Rb2PrGdO4 (#164)
functional: r²SCAN
electron density of states mass: 1.7 m_e
effective density of conduction states at 300 K: 5.6e+19 per cm³
distance to the next conduction band of its spin: 0.02 eV
hole mass: 7.0 m_e
hole density of states mass: 8.2 m_e
effective density of valence states at 300 K: 5.9e+20 per cm³

KBaTaS4 (#11)
functional: r²SCAN+rVV10
electron density of states mass: 1.6 m_e
effective density of conduction states at 300 K: 5.1e+19 per cm³
distance to the next conduction band: 0.34 eV
hole mass: 1.5 m_e
hole density of states mass: 3.8 m_e
effective density of valence states at 300 K: 1.9e+20 per cm³

LaNiI (#164)
functional: r²SCAN+rVV10
electron density of states mass: 3.9 m_e
effective density of conduction states at 300 K: 1.9e+20 per cm³
distance to the next conduction band: 0.30 eV
hole mass: 1.5 m_e
hole density of states mass: 7.1 m_e
effective density of valence states at 300 K: 4.7e+20 per cm³

K3VCl6 (#14)
functional: r²SCAN+U+rVV10
electron density of states mass: 10 m_e
effective density of conduction states at 300 K: 7.9e+20 per cm³
distance to the next conduction band of its spin: 0.00 eV
distance to the conduction bottom of the other spin: 1.20 eV
hole mass: 14 m_e
hole density of states mass: 8.7 m_e

C14H20FNOS (#4)
functional: r²SCAN+rVV10
electron density of states mass: 11 m_e
effective density of conduction states at 300 K: 8.9e+20 per cm³
distance to the next conduction band: 0.00 eV
hole mass: 11 m_e
hole density of states mass: 11 m_e
effective density of valence states at 300 K: 8.7e+20 per cm³

PbAl4O7 (Pmn21)
functional: r²SCAN
electron density of states mass: 0.65 m_e
effective density of conduction states at 300 K: 1.3e+19 per cm³
distance to the next conduction band: 0.65 eV
hole mass: 2.9 m_e
hole density of states mass: 2.8 m_e
effective density of valence states at 300 K: 1.1e+20 per cm³

Hg3SnTe2F6 (#12)
functional: r²SCAN+rVV10
electron density of states mass: 0.75 m_e
effective density of conduction states at 300 K: 1.6e+19 per cm³
distance to the next conduction band: 1.08 eV
hole mass: 1.6 m_e
hole density of states mass: 2.9 m_e
effective density of valence states at 300 K: 1.2e+20 per cm³

RbCu3Sc2S5 (#63)
functional: r²SCAN
electron density of states mass: 3.4 m_e
effective density of conduction states at 300 K: 1.6e+20 per cm³
distance to the next conduction band: 0.00 eV
hole mass: 0.74 m_e
hole density of states mass: 0.89 m_e
effective density of valence states at 300 K: 2.1e+19 per cm³